Calculated properties

With r2SCAN meta-GGA, we obtain for Hf4Ir3Rh3 [Cmme] (2 + 2 superlattice) a calculated density of 15.90 g/cm^3, a mean NN distance of 2.695 Å, a unit-cell edge length a of 4.668 Å, a unit cell dimension b of 15.34 Å, a lattice constant c of 9.336 Å and an average distance between Rh and its 14 nearest neighbours of 2.980 Å.
Calculations on LaCrO3 [R-3c] with r2SCAN meta-GGA yield an AFM–PM transition temperature TN of 232 K, a T_ord (mean field) of 323 K, a TCW of -353 K, a bandwidth of the spin-wave dispersion of 58 meV and a highest magnon speed of 20 km/s. Experimentally, LaCrO3 (Pnma) has a Néel temperature of 300 K and a Curie-Weiss temperature of -600 K.